Calculated properties

Task: estimate the HSE06 result for Nb2Fe4O9 [Cc].
Answer: computed band gap Eg 2.46 eV

Q: What does r2SCAN+DMFT at 600 K, paramagnetic give for α-copper(II) orthovanadate [P-1] (double counting: following, kelvin: 600)?
A: The maximum persistent local moment μ_loc (one Cartesian component, paramagnetic DMFT) is 0.84 Bohr magnetons and the largest DMFT instantaneous local moment m_inst along the spin quantisation axis is 0.94 Bohr magnetons.

Q: What does HSE06 with spin–orbit coupling give for electrons in orthorhombic PdS2 [Pbca]?
A: The Seebeck coefficient (1e+18 cm⁻³ doping, 300 K) is -554 uV/K, the Seebeck coefficient (1e+19 cm⁻³ doping, 300 K) is -358 uV/K, the Seebeck coefficient (1e+20 cm⁻³ doping, 300 K) is -173 uV/K and the Seebeck coefficient (1e+21 cm⁻³ doping, 300 K) is -66 uV/K.

Q: What does r2SCAN give for KLiSeO3·2H2O [P1]?
A: The splitting of the top two valence bands is 0.55 eV.